r2SCAN meta-GGA run on VSr3N3 [No. 63] finished: unit cell volume (28 atoms) = 525.3 Å³, volume per atom = 18.76 Å³
r²SCAN+rVV10 run on KI3Cl2 [No. 11] finished: unit cell volume = 437.0 Å³, number of formula units Z = 2, volume per atom = 36.42 Å³